Within r2SCAN meta-GGA, CsLiBr2 [P4/nmm] is found to have a magnetic moment of 0.00 μB per atom. Within r2SCAN meta-GGA, NaCrVF6 [#102] is found to have a magnetic moment of 0.00 μB per atom. Within r2SCAN meta-GGA, Mg2VMoO6 [R3] is found to have a magnetic moment of 0.30 μB per atom. Within r2SCAN meta-GGA, Lu3Ru3SiAs2 [#189] is found to have a magnetic moment of 0.00 μB per atom. CoNi3Al4 [Im-3m] was studied in DFT (PBE), where its magnetic moment equals 0.10 μB per atom. BaAu4In4 [#97] was studied in r2SCAN meta-GGA, where its magnetic moment equals 0.00 μB per atom. Within r2SCAN+rVV10, defect chalcopyrite zinc aluminum selenide is found to have a magnetic moment of 0.00 μB per atom. Ag5Ge2Cl9 [#2] was studied in r2SCAN meta-GGA, where its magnetic moment equals 0.00 μB per atom.